First-principles data

When Ti8Fe8Co15 (space group No. 216) is calculated with DFT-r2SCAN, the total spin moment per formula unit is 42.19 μB. When Li2Mn3GaO8 (space group No. 166) is calculated with DFT-HSE06 (remark: another spin order may be lower), the total spin moment per formula unit is 8.00 μB. We ran DFT-r2SCAN on Sr3InCoO6 (space group No. 167) and found that its total spin moment per formula unit is 0.00 μB. We ran r2SCAN+rVV10 on Tl4Te2SeS (space group No. 26) and found that its total spin moment per formula unit is 0.00 μB.